Computed values

formula & symmetry & system & theory & remark & lowest q = 0 optical phonon frequency ν$_{opt}$ (minus sign if imaginary) [cm-1] \\
\hline
BiSbTe2Cl2 & Pm & - & rVV10 & - & 49.13 \\
rhombohedral BiLaCa$_2$O$_6$ & R$\bar{3}$, no. 148 & - & hybrid DFT (HSE06) & - & 127.9 \\
cubic Sn$_2$Ag & Fm$\bar{3}$m, no. 225 & - & PBEsol+D3(BJ) & - & 108.7 \\
NiAlSn & F-43m & - & hybrid DFT (HSE06) & - & 205.8 \\
orthorhombic Al$_2$CdSe$_4$ & Cccm, no. 66 & - & MACE-MPA-0 (machine-learned potential) & - & -64.20 \\
cubic AlRh$_2$Cd & Fm$\bar{3}$m, no. 225 & on the lattice of CdRh2In & PET-OMAD-S (machine-learned potential) & - & 138.4 \\
monoclinic Al$_2$Se$_5$ & C2/m, no. 12 & -2% uniaxial strain along [010] & DFT-LDA & - & 52.45 \\
cubic BiCdSrNa & F$\bar{4}$3m, no. 216 & - & SevenNet-0 (machine-learned potential) & - & 36.15 \\
MgSiO3 & Ibam & - & PET-OMat-S (machine-learned potential) & - & 23.95 \\
rhombohedral CuAuF$_6$ & R$\bar{3}$, no. 148 & +1.5% shear strain between [0001] and [11-20] & DFT-LDA & doubtful: it relaxed to a cell whose proportions differ from the given one's by over 8% & 118.4 \\
rhombohedral Ge$_2$BiNbO$_6$ & R3, no. 146 & - & rVV10 & - & 43.86 \\
Zr3TiS8 & R-3m & at 2 GPa & r2SCAN+D3(BJ) & - & 53.91 \\
rhombohedral Zn$_3$Cu$_2$O$_5$ & R3m, no. 160 & on the lattice of Cd2Zn3O5 & DFT (PBEsol) & - & 53.78 \\
In2Ga2PSb3 & P3m1 & +1.6% uniaxial strain along [0001], other dimensions held & PET-OMAD-S (machine-learned potential) & - & 28.43 \\
monoclinic AlAg$_6$ & C2/m, no. 12 & - & MACE-MPA-0 (machine-learned potential) & - & 57.92 \\
tetragonal ordered InP$_{0.8}$Sb$_{0.2}$ & I$\bar{4}$m2, no. 119 & -3% biaxial strain in the (001) plane, other dimensions held & DFT (PBEsol) & - & 25.56 \\